Computed values

DFT-HSE06 gives ordered Ba0.4Sr0.4Ca0.2O [Cm, monoclinic] (remark: doubtful) an average electron effective mass of 0.53 m0.

r2SCAN+rVV10 predicts that La2Se2S (010) [Cmc21, orthorhombic] (terminated by Se over La, from the bulk band edges) has a CBM depth below vacuum of 4.7 eV.

r2SCAN+rVV10 predicts that RaSr2As2 [P-3m1] has an electron effective mass for density of states calculations of 1.5 m0, a 300 K effective density of conduction-band states NC of 4.6e+19 cm^-3, a CB1–CB2 separation of 0.89 eV, a hole effective mass of 1.4 m0, a hole DOS effective mass of 4.3 m0 and an effective density of states in the valence band at 300 K of 2.3e+20 cm^-3.

r2SCAN+rVV10 predicts that MoTaS4 [Cm, monoclinic] has a CB effective mass mn* within the layers of 0.68 m0, an electron effective mass for density of states calculations of 3.7 m0, a 300 K effective density of conduction-band states NC of 1.8e+20 cm^-3, a CB1–CB2 separation within the CBM spin channel of 1.73 eV, a hole effective mass of 1.1 m0 and a mh* (∥ layers) of 0.72 m0.